We ran r²SCAN+D3(BJ) on Xe (Fmmm) and found that its cell volume V (8 atoms) is 544.5 Å³. When C6H14N4O4Te2 (P-1) is calculated with rVV10, the cell volume V is 349.4 Å³, the number of atoms in the cell is 30 and the volume per atom is 11.65 Å³.